First-principles data

* Ga3P4H3 (Cmc21): HSEsol conventional cell volume 667.2 Å³, number of atoms in the cell 40, volume per atom 16.68 Å³
* Ba2ZrSnO6 (Fm-3m): WC unit cell volume (40 atoms) 579.3 Å³
* K2Na2OI2 (I4/mmm): r2SCAN+rVV10 volume of the unit cell 420.4 Å³, number of atoms in the cell 14
* Nb6SbAl (Pm-3): r2SCAN unit cell volume (Z = 1) 143.6 Å³, volume per atom 17.95 Å³
* In2UBr6 (P2_1/c): r2SCAN+U volume of the conventional unit cell (18 atoms) 671.4 Å³
* BaCa2LaNi (P4/mmm): r2SCAN unit-cell volume (Z = 1) 186.4 Å³
* Sn3GeSe8 (C2): PBEsol unit-cell volume 709.6 Å³, number of formula units Z 2
* Zn2Cd2SeTe3 (Amm2): MACE-MPA-0+D3(BJ) (machine-learned potential) volume of the conventional unit cell 482.1 Å³, number of formula units Z 2
* BaCuScTe2S (Cmcm): r2SCAN conventional cell volume 634.6 Å³, number of atoms in the cell 24
* TlGaAlP3 (P3m1): SCAN+rVV10 cell volume 133.4 Å³, number of formula units Z 1, volume per atom 22.23 Å³
* MgZr3Pd12 (P4/mmm): r2SCAN volume of the unit cell (16 atoms) 253.1 Å³
* SrAgIrGe2 (I-4m2): r2SCAN volume of the conventional unit cell 201.3 Å³, number of formula units Z 2
* TiAl3-type NbGa3: LDA volume of the unit cell (Z = 2) 120.7 Å³
* Mg3Sc4Al (P4/mmm): SevenNet-0 (machine-learned potential) unit cell volume 179.5 Å³, number of atoms in the cell 8, volume per atom 22.43 Å³
* Hg2AlSBr2 (P-1): r2SCAN+rVV10 unit-cell volume 333.0 Å³, number of formula units Z 2
* Nb5MoC6 (P-62m): OFR2 volume of the unit cell 135.5 Å³, number of atoms in the cell 12, volume per atom 11.30 Å³